Formula	Symmetry	Theory	Energy relative to the I-4 order [meV/atom]
BeCu2PbTe4	Fmm2	SevenNet-0 (machine-learned potential)	-1.389